DFT results

Cs3B6H12Se4Br [P63mc], Br vacancy
functional: DD-RSH-CAM
remark: further charges may be stable
transition level above valence band (+1/0): 5.22 eV
transition level below conduction band (+1/0): 1.91 eV

In2SnO5 [Cmcm], Al on Sn's site
functional: HSE06
remark: further charges may be stable
transition level above valence band (+1/-1): 1.47 eV
transition level below conduction band (+1/-1): 1.46 eV

non-crystalline aluminum-nitrogen (50 at.% Al and 50 at.% N), Cu interstitial defect, site average
functional: r2SCAN
remark: the same calculation in HSE06 failed its lab check in oxides; a learned potential made the glass
transition level above valence band (+2/+1): -0.02 eV
transition level above valence band (+1/0): 2.27 eV
transition level above valence band (0/-1): 2.16 eV
transition level above valence band (+1/-1): 2.22 eV

hexagonal BN, N–vacancy defect pair (N_B–V_B)
functional: r2SCAN
remark: the host may rearrange around N_B–v_B(-3); N_B–v_B(-3) may not be converged
transition level above valence band (-2/-3): 4.16 eV

β-Ga2O3, Be–Si defect pair (Be_Ga–Si_Ga)
functional: r2SCAN
transition level above valence band (+1/0): 0.05 eV

open-framework Si (Si24), Li interstitial defect
functional: HSE06
transition level above valence band (+1/0): 1.00 eV
transition level below conduction band (+1/0): 0.03 eV
expt.: Si (Fd-3m): defect level below the conduction band 0.034 eV (for Li, donor, interstitial)

α-quartz SiO2 [P3_221], Ga–Zr defect pair (Ga_Si–Zr_Si)
functional: r2SCAN
transition level above valence band (0/-1): 0.96 eV

Ag2GeTe2S [Cmc21], Al on Ge's site
functional: r2SCAN+rVV10 with HSE06 band edges
transition level above valence band (0/-1): 0.05 eV
transition level below conduction band (0/-1): 0.63 eV

Ge(SeO3)2 [Pa-3], H interstitial defect
functional: r2SCAN with HSE06 band edges
transition level above valence band (+1/0): 3.37 eV
transition level below conduction band (+1/0): 1.72 eV
transition level above valence band (0/-1): 3.96 eV
transition level below conduction band (0/-1): 1.13 eV

LaSeF [P6_3/mmc], F-site vacancy
functional: DD-RSH-CAM
transition level above valence band (+1/0): 2.94 eV
transition level below conduction band (+1/0): 0.12 eV

beta-SnSe, Li-for-Sn substitution
functional: HSE06
remark: By its imaginary polar vibration the perfect crystal would distort at 0 K, and these numbers are for the undistorted form
transition level above valence band (0/-1): 0.00 eV
transition level below conduction band (0/-1): 0.48 eV

β-RbNdMo2O8, antisite Mo on the Nd sublattice
functional: r2SCAN with HSE06 band edges
remark: 4f levels left out
transition level above valence band (+3/+2): 1.31 eV
transition level below conduction band (+3/+2): 3.82 eV
transition level above valence band (+2/+1): 2.08 eV
transition level below conduction band (+2/+1): 3.05 eV
transition level above valence band (+1/0): 3.03 eV
transition level below conduction band (+1/0): 2.10 eV

PrInO3 [Pnma], Cl on O's site, site 4c at 0.45 0.25 0.62
functional: r2SCAN with HSE06 band edges
remark: 4f levels left out
transition level above valence band (+1/0): 4.19 eV
transition level below conduction band (+1/0): 0.01 eV

InGa2As3 [Cc], O-for-As substitution, at (0.36, 0.41, 0.11), Wyckoff 4a
functional: HSE06
transition level above valence band (+1/-1): 0.77 eV
transition level below conduction band (+1/-1): 0.24 eV

CdSiAsP [Cc], O on As's site
functional: HSE06
transition level above valence band (+1/-1): 1.30 eV
transition level below conduction band (+1/-1): 0.52 eV

AgCuAl2Te4 [I-4], Cu-site vacancy
functional: DD-RSH-CAM
transition level above valence band (0/-1): 0.08 eV
transition level below conduction band (0/-1): 2.47 eV

As2O5 [P2_12_12_1], As-site vacancy, at (0.12, 0.65, 0.9), Wyckoff 4a
functional: HSE06
transition level above valence band (+1/0): 1.97 eV
transition level below conduction band (+1/0): 1.79 eV
transition level above valence band (0/-1): 2.38 eV
transition level below conduction band (0/-1): 1.39 eV
transition level above valence band (-1/-3): 3.08 eV
transition level below conduction band (-1/-3): 0.68 eV

Bi2O2(SeO4) [Ccce], Sn on Bi's site
functional: r2SCAN with HSE06 band edges
remark: further charges may be stable
transition level above valence band (+1/-1): 2.26 eV
transition level below conduction band (+1/-1): 1.27 eV

CuHg2GaS4 [I-4], S-site vacancy
functional: r2SCAN with HSE06 band edges
remark: further charges may be stable
transition level above valence band (+2/0): 0.37 eV
transition level below conduction band (+2/0): 0.61 eV

tetragonal YNbO4, Cl-for-O substitution
functional: r2SCAN with HSE06 band edges
transition level above valence band (+1/0): 3.86 eV
transition level below conduction band (+1/0): 1.60 eV

In2GeSe [I-42d], Sn-for-In substitution
functional: r2SCAN+rVV10 with HSE06 band edges
transition level above valence band (+1/0): 0.48 eV
transition level below conduction band (+1/0): 0.00 eV

non-crystalline lanthanum-hafnium-oxygen (18.2 at.% La, 18.2 at.% Hf and 63.6 at.% O), Li interstitial defect, site average
functional: HSE06
remark: this method failed its lab check; a learned potential made the glass; the carrier often lies away from the defect
transition level above valence band (+1/0): 4.51 eV
transition level below conduction band (+1/0): 0.82 eV

ordered Hf0.5Zr0.5O2 [Pc], F–W defect pair (F_O–W_Hf), modeled as an ordered alloy
functional: HSE06
transition level above valence band (0/-1): 4.74 eV
transition level below conduction band (0/-1): 0.84 eV

Cs3Pr2PmS6 [C2/m], Tb-for-Pr substitution
functional: HSE06
remark: 4f levels left out
transition level above valence band (+2/0): 0.33 eV
transition level below conduction band (+2/0): 2.67 eV

non-crystalline aluminum-hafnium-oxygen (25 at.% Al, 12.5 at.% Hf and 62.5 at.% O), S-for-O substitution, site average
functional: HSE06
remark: this method failed its lab check; a learned potential made the glass; the carrier often lies away from the defect
transition level above valence band (0/-1): 5.34 eV
transition level below conduction band (0/-1): 0.39 eV

ordered Cd0.75Zn0.25Te [P-43m], Zn-site vacancy
functional: HSE06
remark: further charges may be stable
transition level above valence band (+2/0): 0.25 eV
transition level below conduction band (+2/0): 1.46 eV
transition level above valence band (0/-2): 0.45 eV
transition level below conduction band (0/-2): 1.26 eV

AuCl [I4_1/amd], Se-for-Cl substitution
functional: DD-RSH-CAM
transition level above valence band (0/-1): 1.69 eV
transition level below conduction band (0/-1): 1.34 eV

chalcopyrite In0.5Ga0.5P, Si-for-Ga substitution
functional: DD-RSH-CAM
transition level above valence band (+1/0): 2.02 eV
transition level below conduction band (+1/0): 0.01 eV

Al2BiSb [I-42d], Sb vacancy
functional: r2SCAN+rVV10 with HSE06 band edges
transition level above valence band (+1/-1): 0.39 eV
transition level below conduction band (+1/-1): 0.88 eV
transition level above valence band (-1/-2): 1.08 eV
transition level below conduction band (-1/-2): 0.18 eV
transition level above valence band (-2/-3): 1.15 eV
transition level below conduction band (-2/-3): 0.11 eV

Bi2WO4(TeO3)2 [C2/c], O-site vacancy, 8f site at (0.0, 0.1, 0.9)
functional: r2SCAN+rVV10 with HSE06 band edges
transition level above valence band (+2/0): 2.03 eV
transition level below conduction band (+2/0): 1.88 eV

monoclinic ZrO2 [P21/c], Sr on Zr's site next to interstitial H
functional: HSE06
transition level above valence band (-1/-3): 4.37 eV
transition level below conduction band (-1/-3): 0.83 eV

Ga27As26N [P1], antisite As on the Ga sublattice, at (0.26, 0.52, 0.93), Wyckoff 1a
functional: r2SCAN with HSE06 band edges
remark: further charges may be stable
transition level above valence band (+2/+1): 0.44 eV
transition level below conduction band (+2/+1): 0.62 eV
transition level above valence band (+1/0): 0.82 eV
transition level below conduction band (+1/0): 0.24 eV